BaC8 in Fddd, #70 was studied in r2SCAN meta-GGA, where its elastic constant (C44) equals 14.4 GPa, its elastic constant (C55) equals 10.6 GPa and its elastic constant (C66) equals 290 GPa.
Within r2SCAN meta-GGA, VPd5Pt4 in C2/m, #12 is found to have an elastic constant (C44) of 91.4 GPa, an elastic constant (C55) of 92.4 GPa, an elastic constant (C66) of 55.0 GPa, an elastic constant (C15) of -16.8 GPa, an elastic constant (C25) of -9.9 GPa and an elastic constant (C35) of 19.2 GPa.